Calculated properties

We ran r2SCAN on tetragonal Al₆LaPd in P4/mmm and found that its compression modulus is 90 GPa. When orthorhombic FeSiU in Pnma is calculated with r2SCAN (remark: the magnetic order is undecided), the largest local moment is 2.05 μB, the saturation magnetic polarisation Js is 0.12 T and the magnitude of the spin polarisation P at the Fermi energy is 12 %. When monoclinic CuLa₂Pd in P2₁/m is calculated with r2SCAN, the ε″ (interband, 0.5 eV) is 57, the ε″ (interband, 0.75 eV) is 41, the ε″ (interband, 1 eV) is 31, the ε″ (interband, 1.25 eV) is 26, the ε″ (interband, 1.5 eV) is 18 and the ε″ (interband, 2 eV) is 12. When tetragonal LiPo₂RbZn in I4̄m2 is calculated with r2SCAN+rVV10, the volume is 31.2 Å³ per atom. When a dilute B-for-Si substitution in tetragonal CePd₂Si₂ in I4/mmm is calculated with r2SCAN, the dissolution energy at saturation is 1.32 eV and the solute relaxation volume is -9.8 Å³ per solute atom. We ran r2SCAN on LaPd4Pt in Cmmm and found that its shear modulus G is 53.5 GPa, its Young modulus is 143 GPa, its Poisson's ratio σ is 0.34, its D_calc is 11.4 g/cm^3, its modulus of hydrostatic compression is 150 GPa and its A^U is 0.14. We ran r2SCAN on monoclinic Co₃Ir₂Pt₂ in C2/m and found that its bulk resistivity times mean free path along the axis where the product is largest is 11.7 ×10⁻¹⁶ Ω m² and its current spin polarization is -23 %. We ran HSE06 on tetragonal ordered CsLiS₀.₅Se₀.₅ in P4mm and found that its heat of formation is -1.28 eV atom⁻¹. When monoclinic MgMnO₆V₂ in Cm is calculated with r2SCAN+U, the formation energy relative to the convex hull is 82 meV atom⁻¹ and the D_calc is 3.66 g/cm^3. When monoclinic ordered SrGa₁.₅Al₀.₅ in Cm is calculated with PBEsol, the volume is 23.0 Å³ per atom. We ran r2SCAN on Co2C in Pnnm (remark: metallic, and in good metals electrons carry most of the heat) and found that its electron thermal conductivity ke at 300 K (WF law) is 61 W/m-K, its K/G is 2.14, its vl is 7.08 km s⁻¹, its transverse sound velocity is 3.79 km s⁻¹, its average acoustic velocity is 4.24 km s⁻¹, its Debye temp. is 606 K and its κ_min is 1.9 W/m-K. We ran r2SCAN+rVV10 on orthorhombic ordered Mg₀.₅Zn₀.₅Se in Pmn2₁ (remark: without LO-TO splitting) and found that its ω_max(Γ) is 313 1/cm. We ran r2SCAN+rVV10 shifted to the HSE06 gap on rhombohedral DyRbS₂ in R3̄m and found that its refractive index at 589 nm (E ⊥ c) is 2.28 and its refractive index for 589 nm light polarised parallel to the c-axis is 2.17. We ran r2SCAN on Ca6GaAl in I4/mmm and found that its average Ca Bader charge is 0.71 e, its average Ga Bader charge is -2.08 e and its average Al Bader charge is -2.17 e. When monoclinic Ac₂ErRb₃Se₆ in C2/m is calculated with r2SCAN+rVV10 shifted to the HSE06 gap (remark: 4f levels left out), the optical absorption edge at 1 μm⁻¹ (direct transitions only) is 3.44 eV, the calculated blueshift of the absorption onset from the bandgap is 0.32 eV, the optical absorption edge at 10 μm⁻¹ (direct transitions only) is 3.62 eV, the direct absorption coefficient at 589 nm is 0.00 per μm and the photovoltaic efficiency limit of a 0.5 μm film from direct optical transitions is 1.4 %. When Zr2Ru6B in Fm-3m is calculated with PBEsol, the D_calc is 10.46 g/cm^3, the energy above the lowest-energy combination of other phases is 73 meV atom⁻¹ and the DOS at EF is 1.12 per eV per atom. When half-Heusler CoHfSb is calculated with r2SCAN, the average QTAIM atomic volume of Hf is 14.5 Å3, the average QTAIM atomic volume of Co is 15.6 Å3 and the average QTAIM atomic volume of Sb is 24.7 Å3. We ran r2SCAN + spin-orbit coupling on cubic CoMo₃NPt in P2₁3 and found that its μ_orb of Co (spins ∥ a) is 0.068 μB and its μ_orb of Pt (spins ∥ a) is 0.012 μB. We ran r2SCAN on hexagonal AlCuNiZr in P6₃mc and found that its unscreened free-electron (Drude) plasma energy is 3.04 eV, its minimum principal-axis bare plasma energy ħω_p,min is 2.24 eV, its lowest plasmon excitation energy is 15.02 eV, its solar absorptance of an opaque sample is 50 %, its luminous transmittance of a 10 nm thick film is 22 % and its energy width ΔE of the hyperbolic window is 0.00 eV. When interstitial Ti in Ti2SnO6 in P-31m is calculated with DD-RSH-CAM, the trap level Et − Ev (4+/3+) is 3.70 eV. We ran r2SCAN on cubic Ge₆Rh₇Zr₄ in Im3̄m and found that its average Zr Bader charge is 1.76 e, its average Rh Bader charge is -0.82 e and its average Ge Bader charge is -0.22 e. We ran r2SCAN on ZrTi2C3 in P-3m1 (remark: metallic, and in good metals electrons carry most of the heat) and found that its K/G is 1.38, its vl is 9.35 km s⁻¹, its transverse sound velocity is 5.67 km s⁻¹, its average acoustic velocity is 6.27 km s⁻¹, its Debye temp. is 836 K and its κ_min is 2.3 W/m-K. We ran r2SCAN on NiAuIn2 in Imm2 and found that its L* (CIELAB colour) is 80, its redness (a*) is -2, its b* value is 3 and its C* is 3. When rhombohedral LaScSe₂ in R3̄m is calculated with r2SCAN, the ratio of absorption cross-section to particle volume for a small sphere suspended in water at wavelengths of 400 to 700 nm is 33 μm²/μm³ and the ratio of absorption cross-section to particle volume for a small sphere suspended in water at wavelengths of 700 to 1350 nm is 15 μm²/μm³. When double perovskite BiNdO₆Sr₂ is calculated with r2SCAN, the Fröhlich α (electrons) is 2.26, the electron polaron stabilization energy is 123 meV, the polaron-renormalized electron effective mass is 0.85 m_0 and the mean energy of the longitudinal polar phonons is 53 meV. We ran r2SCAN on orthorhombic CHf₃Sn in Cmcm and found that its L* (CIELAB colour) is 73, its redness (a*) is 3, its b* value is 4 and its C* is 5. We ran r2SCAN on orthorhombic F₂La₂SeTe in Amm2 and found that its volume is 22.9 Å³ per atom. When Hf2TiVO8 in Pmm2 (at 3 GPa) is calculated with r2SCAN, the net spin moment is 0.08 Bohr magnetons per atom. We ran r2SCAN on orthorhombic Na₂SiZn in Cmcm and found that its ε″ (interband, 0.5 eV) is 1.2, its ε″ (interband, 0.75 eV) is 1.6, its ε″ (interband, 1 eV) is 2.7, its ε″ (interband, 1.25 eV) is 2.9, its ε″ (interband, 1.5 eV) is 8.7 and its ε″ (interband, 2 eV) is 14. We ran r2SCAN on rhombohedral AsInO₃ in R3m and found that its formation energy relative to the convex hull is 39 meV atom⁻¹, its cohesive energy Ec is 4.28 eV atom⁻¹ and its D_calc is 5.07 g/cm^3. When trigonal Cr₄V₂W₃ in P3̄m1 is calculated with r2SCAN, the compression modulus is 190 GPa. When hexagonal La₂P₂PdRh in P6̄m2 is calculated with r2SCAN, the ⟨ε2^inter⟩ (800–2500 nm) is 21.